Computed values

Within r2SCAN+rVV10, a film of α-Al(100) on α-Ge₃N₄(101̄0) (remark: this method failed a lab check: work of separation) is found to have a W_sep of 2.66 J m⁻². Within DFT-r2SCAN, Ca2CuAlO5 [Ima2] is found to have an orbital-resolved DOS at EF for Ca 3d (eV⁻¹ per Ca atom) of 0.001, an orbital-resolved DOS at EF for Cu 3d (eV⁻¹ per Cu atom) of 0.13, an orbital-resolved DOS at EF for Al 3p (eV⁻¹ per Al atom) of 0.004 and an orbital-resolved DOS at EF for O 2p (eV⁻¹ per O atom) of 0.027. Be5Se4S [I-4m2] was studied in r2SCAN+rVV10, where its mass per unit volume equals 3.96 g/cm^3, its energy above the convex hull of competing phases equals 9 meV atom⁻¹ and its crystal binding energy relative to isolated atoms equals 4.32 eV/atom. K2MnGeBr6 [R-3] was studied in DFT-HSE06, where its size of the largest magnetic moment inside any manganese atomic sphere equals 4.53 μ_B. SnGeSi₄ [P3m1] (uniaxial [0001] strain of -1.6%) was studied in DFT (LDA), where its calculated band gap equals 0.00 eV. Ba₂CaPbSe₄ [P2/m] (using the Ba₂CaPbTe₄ cell parameters) was studied in DFT-r2SCAN, where its lowest zone-centre optic mode frequency (negative when imaginary) equals -43.04 cm⁻¹, its average high-frequency dielectric constant equals 5.793 and its long-wavelength index of refraction (isotropic average) equals 2.407. Cu₃CoCl₂F₆ [C2/m] was studied in r2SCAN+U, where its heat of formation equals -1.64 eV/atom. Within DFT-r2SCAN, amorphous titanium-zirconium-tungsten (39 at.% Ti, 32 at.% Zr and 29 at.% W) (remark: a learned potential made the glass; some cells are partly ordered; this method failed its lab check) is found to have a thermal conductivity at 100 K of 2.09 W m⁻¹ K⁻¹, a thermal conductivity at 150 K of 2.97 W m⁻¹ K⁻¹, a thermal conductivity at 200 K of 3.82 W m⁻¹ K⁻¹, a thermal conductivity at 250 K of 4.66 W m⁻¹ K⁻¹, a thermal conductivity at 400 K of 7.20 W m⁻¹ K⁻¹ and a thermal conductivity at 500 K of 8.90 W m⁻¹ K⁻¹. Experimentally, AgInTe2 (I-42d) has a thermal conductivity of 0.015 W/(cm K) (chalcopyrite). Within Boltzmann equation in PET-MAD, on a structure that the potential relaxed and DFT didn't, chalcopyrite AgInTe₂ (temperature: 300) is found to have an average lattice thermal conductivity at room temperature from the Boltzmann transport equation with a machine-learned potential of 1.79 W m⁻¹ K⁻¹, a MLIP-BTE lattice thermal conductivity κL in the best-conducting direction at room temperature of 1.82 W m⁻¹ K⁻¹, a Boltzmann-transport lattice thermal conductivity κl along the poorest-conducting direction at room temperature from a machine-learned force field of 1.77 W m⁻¹ K⁻¹, a κL,max/κL,min at room temperature (MLIP, BTE) of 1.03, a mean phonon thermal conductivity κph at room temperature for isotopically pure material (Boltzmann transport, machine-learned force field) of 1.79 W m⁻¹ K⁻¹ and an average phonon linewidth-to-frequency ratio at room temperature from the Boltzmann transport equation with a machine-learned interatomic potential of 5.68 %. Within r2SCAN+rVV10, RbLiCe2S4 [Cmcm] (at 600 K) is found to have a 50% thermal conductivity accumulation frequency at 100 nm grain size of 47 cm⁻¹ and a 90% thermal conductivity accumulation frequency at 100 nm grain size of 126 cm⁻¹. Within r2SCAN+rVV10 and r2SCAN, Ba₂GeTe₂S₂ [P2₁/m] is found to have a Fröhlich coupling constant α for electrons of 1.77, an electron polaron binding energy of 34 meV, an effective mass of the electron polaron of 0.73 m0, a hole Fröhlich parameter αh of 1.72, a stabilisation energy of the hole polaron of 34 meV and a m* (hole polaron) of 0.81 m0. Within DFT-r2SCAN, Cu2ZnSiSeS3 [Cm] is found to have a lattice contribution to the thermal conductivity along a at room temperature (Boltzmann transport, r2SCAN functional) of 7.32 W m⁻¹ K⁻¹, a κ_lat,b (300 K, BTE, r2SCAN) of 6.44 W m⁻¹ K⁻¹, a κL along c at room temperature (r2SCAN-BTE) of 6.52 W m⁻¹ K⁻¹, a r2SCAN BTE mean free path Λ50 at 50% thermal conductivity accumulation at room temperature of 155.2 nm, a mean κ_lat at room temperature with no phonon–isotope scattering (r2SCAN phonon BTE) of 6.83 W m⁻¹ K⁻¹ and a relative weight of four-phonon processes in the scattering of heat-conducting phonons at room temperature (r2SCAN Boltzmann transport) of 13.2 %.